Calculated properties

tetragonal MgTi2CoIr2Al2 (P-4m2); r2SCAN; mean Bader atomic volume of magnesium: 5.2 Å³; mean Bader atomic volume of titanium: 9.7 Å³; mean Bader atomic volume of cobalt: 14.3 Å³; mean Bader atomic volume of iridium: 30.6 Å³; mean Bader atomic volume of aluminum: 7.1 Å³
orthorhombic HfZrZn2Al (Amm2); r2SCAN; mean Bader atomic volume of hafnium: 16.8 Å³; mean Bader atomic volume of zirconium: 16.4 Å³; mean Bader atomic volume of zinc: 18.0 Å³; mean Bader atomic volume of aluminum: 18.3 Å³
Pr3Co11B4 (P6/mmm); r2SCAN; mean Bader atomic volume of praseodymium: 17.5 Å³; mean Bader atomic volume of cobalt: 12.3 Å³; mean Bader atomic volume of boron: 8.6 Å³
tetragonal Ni5Te4 (I4/m); r2SCAN; mean Bader atomic volume of nickel: 11.8 Å³; mean Bader atomic volume of tellurium: 26.2 Å³
triclinic Ag2HgF6 (P-1); r²SCAN+rVV10; mean Bader atomic volume of silver: 15.5 Å³; mean Bader atomic volume of mercury: 17.9 Å³; mean Bader atomic volume of fluorine: 13.3 Å³
Rb4CaPu3O12 (Im-3m); r²SCAN+U; mean Bader atomic volume of rubidium: 22.4 Å³; mean Bader atomic volume of calcium: 12.3 Å³; mean Bader atomic volume of plutonium: 13.8 Å³; mean Bader atomic volume of oxygen: 14.7 Å³
tetragonal Tl2NbCl6 (I4/mmm); r²SCAN+rVV10; mean Bader atomic volume of thallium: 30.0 Å³; mean Bader atomic volume of niobium: 11.8 Å³; mean Bader atomic volume of chlorine: 27.6 Å³
W2B (I4/mcm); r2SCAN; mean Bader atomic volume of tungsten: 13.8 Å³; mean Bader atomic volume of boron: 9.1 Å³